compound	symmetry	functional	L* value	CIELAB red-green coordinate a*	b* coordinate in CIELAB colour space	C*
SnGaAu	P-1, No. 2	r²SCAN	87	-1	0.00	1
Zn9AuRu2	P4/mmm, No. 123	r²SCAN	80	1	6	6
Hf2TiRh9	P4/mmm	r²SCAN	82	-2	6	6
AlMgSc	P6_3/mmc, No. 194	r²SCAN	79	1	-3	3
Pd6GeAs2	P-62m, No. 189	r²SCAN	81	1	5	5
PtInGa4	P21/m	r²SCAN	89	0.00	1	1
Y3Al3Ge2	Cmcm	r²SCAN	77	1	1	2
ZnIr4Ca2Si3	P-4m2, No. 115	r²SCAN	79	0.00	1	1
Al2ZnBa	R-3m, No. 166	r²SCAN	78	-2	3	4
ZrAuAl	P-6m2	r²SCAN	76	1	3	3
antiperovskite SnBa3O	-	r2SCAN+rVV10	69	-2	8	8
HfMnAl2	Cmcm	r²SCAN	78	1	1	2
parkerite-type Bi2Ni3S2	-	r²SCAN	76	0.00	0.00	1
NiScSb	P6_3/mmc, No. 194	r²SCAN	73	0.00	5	5
AlIr2TiSr	I-4m2, No. 119	r²SCAN	74	6	-4	8
Zn2PtNi5	Cmmm, No. 65	r²SCAN	84	-1	4	5
Pd4Sc3	R-3, No. 148	r²SCAN	71	0.00	1	1
YNaB12	Fm-3m, No. 225	r²SCAN	65	-4	-3	5
Ga5Mg3	Cmcm, No. 63	r²SCAN	87	-1	-2	3
Sn2AsS	R-3m	r²SCAN	86	-2	2	2
GaAuHf	P-6m2, No. 187	r²SCAN	78	0.00	0.00	0.00
CaIr2Zn2B	P4/mmm	r²SCAN	68	5	-2	5
Cu9LaSi4	I4/mcm, No. 140	r²SCAN	81	0.00	2	3
AgPt2Mg6	P-3m1, No. 164	r²SCAN	84	-1	1	1
Sn5In2Ir5	I4mm, No. 107	r²SCAN	72	0.00	-1	1
PaTcPO	P4/nmm	r²SCAN	76	-2	8	8
Al4Zn2Y3	C2/m, No. 12	r²SCAN	71	5	-5	7
TaZr3C2N2	R-3m, No. 166	r²SCAN	79	11	53	54
MnPaGe2O8	I-4m2	r2SCAN+U	38	0.00	-5	5
NiCa	Pnma, No. 62	r²SCAN	76	-1	-2	2
Zn2Au5Ag	Immm, No. 71	r²SCAN	89	-2	12	12
TaTi3Se8	R-3m, No. 166	r2SCAN+rVV10	63	14	12	18